First-principles data

Crystal & Space group & System & Theory & Result \\
\hline
rubidium lanthanum niobium oxide (RbLa$_{2}$NbO$_{6}$) & C2/m & evaluated at temperature T = 600 K & r²SCAN & κ$_{L}$ 2.0 W/mK; phonon thermal conductivity of the isotopically pure crystal 2.0 W/mK; lattice thermal conductivity at a grain size of 100 nm 1.7 W/mK; phonon thermal diffusivity D$_{ph}$ 0.82 mm²/s; C$_{V}$ per unit volume 2.42 MJ/(m³ K); heat-capacity-weighted mean anharmonic linewidth relative to frequency (%) 5.5 \\
Y$_{6}$TeO$_{12}$ & R$\bar{3}$ & evaluated at temperature T = 300 K & r²SCAN & κ$_{L}$ 6.4 W/mK; phonon thermal conductivity of the isotopically pure crystal 6.4 W/mK; lattice thermal conductivity at a grain size of 100 nm 4.1 W/mK; phonon thermal diffusivity D$_{ph}$ 2.7 mm²/s; C$_{V}$ per unit volume 2.39 MJ/(m³ K); heat-capacity-weighted mean anharmonic linewidth relative to frequency (%) 1.6 \\
scheelite-type PrAsO$_{4}$ & - & evaluated at temperature T = 600 K & r²SCAN & κ$_{L}$ 4.2 W/mK; phonon thermal conductivity of the isotopically pure crystal 4.2 W/mK; lattice thermal conductivity at a grain size of 100 nm 3.3 W/mK; phonon thermal diffusivity D$_{ph}$ 1.4 mm²/s; C$_{V}$ per unit volume 2.91 MJ/(m³ K); heat-capacity-weighted mean anharmonic linewidth relative to frequency (%) 2.6 \\
I10OsTb6 & P-1, #2 & absolute temperature 600 K & r2SCAN+rVV10 & a-axis phonon thermal conductivity κ$_{ph}$ 0.47 W/mK; phonon thermal conductivity along b 0.39 W/mK; lattice thermal conductivity along [001] 0.38 W/mK \\
Ga$_{5}$P$_{3}$Se$_{3}$ & Pmm2 & evaluated at temperature T = 600 K & r²SCAN & κ$_{L}$ 5.2 W/mK; phonon thermal conductivity of the isotopically pure crystal 5.3 W/mK; lattice thermal conductivity at a grain size of 100 nm 3.3 W/mK; phonon thermal diffusivity D$_{ph}$ 2.9 mm²/s; C$_{V}$ per unit volume 1.80 MJ/(m³ K); heat-capacity-weighted mean anharmonic linewidth relative to frequency (%) 1.9 \\
calcium tin telluride (Ca$_{3}$SnTe$_{4}$) & P4/mmm & evaluated at temperature T = 300 K & r2SCAN+rVV10 & a-axis phonon thermal conductivity κ$_{ph}$ 4.3 W/mK; phonon thermal conductivity along b 4.3 W/mK; lattice thermal conductivity along [001] 2.6 W/mK \\
tungsten molybdenum selenide (W$_{3}$MoSe$_{8}$) & P$\bar{6}$m2 & evaluated at temperature T = 300 K & r2SCAN+rVV10 & κ$_{L}$ 36 W/mK; phonon thermal conductivity of the isotopically pure crystal 39 W/mK; lattice thermal conductivity at a grain size of 100 nm 15 W/mK; phonon thermal diffusivity D$_{ph}$ 20 mm²/s; C$_{V}$ per unit volume 1.85 MJ/(m³ K); heat-capacity-weighted mean anharmonic linewidth relative to frequency (%) 0.23 \\
Cu$_{2}$NiSiS$_{4}$ & Fmm2 & evaluated at temperature T = 600 K & r²SCAN & κ$_{L}$ 3.3 W/mK; phonon thermal conductivity of the isotopically pure crystal 3.3 W/mK; lattice thermal conductivity at a grain size of 100 nm 2.0 W/mK; phonon thermal diffusivity D$_{ph}$ 1.4 mm²/s; C$_{V}$ per unit volume 2.30 MJ/(m³ K); heat-capacity-weighted mean anharmonic linewidth relative to frequency (%) 4.9 \\
Hg$_{3}$(BO$_{3}$)$_{2}$ & R$\bar{3}$c & evaluated at temperature T = 300 K & r2SCAN+rVV10 & a-axis phonon thermal conductivity κ$_{ph}$ 2.4 W/mK; phonon thermal conductivity along b 2.4 W/mK; lattice thermal conductivity along [001] 1.4 W/mK \\
SnF4 & I4/mmm & at 600 K & r2SCAN+rVV10 & κ$_{L}$ 2.9 W/mK; phonon thermal conductivity of the isotopically pure crystal 2.9 W/mK; lattice thermal conductivity at a grain size of 100 nm 2.7 W/mK; phonon thermal diffusivity D$_{ph}$ 0.95 mm²/s; C$_{V}$ per unit volume 3.09 MJ/(m³ K); heat-capacity-weighted mean anharmonic linewidth relative to frequency (%) 7.5 \\
sodium uranium oxide (Na$_{8}$UO$_{6}$) & R$\bar{3}$ & evaluated at temperature T = 300 K & r2SCAN+rVV10 & κ$_{L}$ 4.2 W/mK; phonon thermal conductivity of the isotopically pure crystal 4.2 W/mK; lattice thermal conductivity at a grain size of 100 nm 2.8 W/mK; phonon thermal diffusivity D$_{ph}$ 2.0 mm²/s; C$_{V}$ per unit volume 2.12 MJ/(m³ K); heat-capacity-weighted mean anharmonic linewidth relative to frequency (%) 2.7 \\
CaCoP$_{2}$O$_{7}$ & P$\bar{1}$ & evaluated at temperature T = 600 K & r2SCAN+U & a-axis phonon thermal conductivity κ$_{ph}$ 1.3 W/mK; phonon thermal conductivity along b 1.5 W/mK; lattice thermal conductivity along [001] 1.6 W/mK \\